{"compound": "CdNaSb", "space_group": "Pnma, orthorhombic", "method": "DFT-r2SCAN", "conventional cell volume [Å³]": 321.6, "number of atoms in the cell": 12, "volume per atom [Å³]": 26.80}
{"compound": "ScV2O6", "space_group": "Cm", "method": "r2SCAN+U", "unit cell volume (Z = 2) [Å³]": 202.0}
{"compound": "CdO", "space_group": "Fm-3m", "method": "DFT-PBEsol", "conventional cell volume (Z = 4) [Å³]": 104.0}
{"compound": "CuSr2N2O8", "space_group": "C2/m, monoclinic", "method": "DFT-PBEsol", "volume of the unit cell (26 atoms) [Å³]": 332.7, "volume per atom [Å³]": 12.79}
{"compound": "barium cadmium niobate", "space_group": "P-3m1, trigonal", "method": "SevenNet-0 (machine-learned potential)", "unit-cell volume (15 atoms) [Å³]": 228.1}
{"compound": "Hg3SSeTe", "space_group": "P3m1, trigonal", "method": "Stillinger-Weber (force field)", "volume of the conventional unit cell [Å³]": 172.3, "number of formula units Z": 1}
{"compound": "Ga2In2Sb3As", "space_group": "P4mm, tetragonal", "method": "DFT-PBEsol", "unit cell volume [Å³]": 193.8, "number of atoms in the cell": 8}
{"compound": "Ni5Cu3", "space_group": "I4/mmm, tetragonal", "method": "MACE-MPA-0 (machine-learned potential)", "cell volume V (16 atoms) [Å³]": 180.7}